wurtz-stannite Li$_2$CdSiS$_4$, P-on-S substitution (P$_{S}$) by the study of a defect (r2SCAN+rVV10, along one configuration coordinate) → room-temperature width of the acceptor's emission band 0.45 eV, defect's Huang-Rhys factor 13.5